Computed values

formula  space group  case  theory  V_solid at the calculated melting point T_m (ab initio MD) [Å³/atom]
intermetallic Sr9Rh2Ag4  P-1, no. 2  temperature: melting, phases: both  ab initio molecular dynamics (r²SCAN, at a learned potential's melting point)  34.63